Computed values

GeVO₄ [#109] | r²SCAN+U | bulk modulus K: 259 GPa
Pb₄S₂SeTe [#99], uniaxially strained by +4.5% along [100] | rev-vdW-DF2 | average volume per atom: 31.0 A^3/atom
Ga₃Ag₁₂Mg [#123] | r²SCAN | rigidity modulus: 21.6 GPa | Young's modulus of elasticity: 60.3 GPa | ν: 0.39 | theoretical density: 9.29 g/cc | K: 94.5 GPa | universal anisotropy index A^U: 4.5
C₂H₆BaN₈O₄ [#15] | r²SCAN+rVV10 | density of states effective mass for electrons: 6.8 m₀ | conduction-band effective DOS at 300 K: 4.4e+20 cm⁻³ | energy offset of the second conduction band from the first: 0.08 eV | hole effective mass: 5.7 m₀ | DOS effective mass m*_DOS (holes): 7.0 m₀ | Nv at 300 K: 4.7e+20 cm⁻³